Simulation summary

PBEsol predicts that Ga$_2$AlAs$_3$ [Cmc2$_1$] has a volume of the unit cell (24 atoms) of 551.9 Å³.
r2SCAN gives AuNpN [P4/nmm] a cell volume (6 atoms) of 108.9 Å³.
CHGNet 0.3.0 (machine-learned potential) gives AgCd [Pm-3m] a conventional cell volume of 39.12 Å³ and a number of atoms in the cell of 2.
r²SCAN+U gives SrNiF4 [Cmc21] a cell volume V of 321.8 Å³, a number of formula units Z of 4 and a volume per atom of 13.41 Å³.
r2SCAN predicts that Sr3NF3 [Pm-3m] has a unit cell volume (Z = 1) of 136.2 Å³ and a volume per atom of 19.45 Å³.
PET-MAD-S 1.6 (machine-learned potential) predicts that TaNb2VN4 [Pmm2] has a conventional cell volume (8 atoms) of 82.69 Å³.
PBEsol gives ScHfTi2N4 [P2/m] a volume of the unit cell (Z = 1) of 81.95 Å³.
r²SCAN+SOC gives WAu$_4$ [R$\bar{3}$m] a cell volume (hexagonal axes) of 254.4 Å³ and a number of formula units Z of 3.
PBEsol gives Sc$_3$Ir$_2$Cu [P4/mmm] a unit cell volume (6 atoms) of 98.29 Å³.
Stillinger-Weber (force field) gives CdHgZnTe$_3$ [Imm2] a unit cell volume of 382.8 Å³ and a number of formula units Z of 2.
r2SCAN predicts that Sc10Sb3As3 [P-62m] has a unit cell volume of 339.0 Å³ and a number of formula units Z of 1.
r²SCAN+rVV10 predicts that CsHTe [P4/nmm] has a unit cell volume (6 atoms) of 201.5 Å³.
PBEsol predicts that V$_2$AuC [R$\bar{3}$m] has a conventional cell volume (hexagonal axes) of 145.7 Å³ and a number of formula units Z of 3.
CHGNet 0.3.0 (machine-learned potential) gives Li$_2$SbNbO$_6$ [R$\bar{3}$] a volume of the unit cell (hexagonal axes, Z = 3) of 329.4 Å³ and a volume per atom of 10.98 Å³.
PBEsol predicts that tetragonal potassium chromium trifluoride has a conventional cell volume (20 atoms) of 280.0 Å³.
PBE+U predicts that Ni2TeSe2O8 [C2/c] has a cell volume of 763.9 Å³, a number of atoms in the cell of 52 and a volume per atom of 14.69 Å³.
r2SCAN predicts that Pb$_6$TeO$_{12}$ [R3] has a cell volume V (hexagonal axes, 57 atoms) of 856.7 Å³.
optB88-vdW predicts that lithium chloride (LiCl) [P6$_3$mc] has a volume of the conventional unit cell of 81.80 Å³, a number of formula units Z of 2 and a volume per atom of 20.45 Å³.
vdW-DF-C09 gives Cd$_2$Si [Fm$\bar{3}$m] a unit-cell volume (Z = 4) of 261.6 Å³ and a volume per atom of 21.80 Å³.
r²SCAN+rVV10 predicts that Hf(CN2)2 [Pbcn] has a unit cell volume (Z = 4) of 418.9 Å³ and a volume per atom of 14.96 Å³.
r2SCAN predicts that Li$_2$CeMnS$_4$ [Imma] has a volume of the conventional unit cell (32 atoms) of 617.9 Å³ and a volume per atom of 19.31 Å³.
optB88-vdW gives RuSb4 [C2221] a volume of the conventional unit cell (Z = 4) of 543.9 Å³.
PET-MAD-S 1.6 (machine-learned potential) gives La2Ta4SiGe3C2 [I4mm] a cell volume V of 427.0 Å³ and a number of formula units Z of 2.
BLYP gives IrAsF$_6$ [R$\bar{3}$] a unit cell volume (hexagonal axes, 24 atoms) of 357.8 Å³.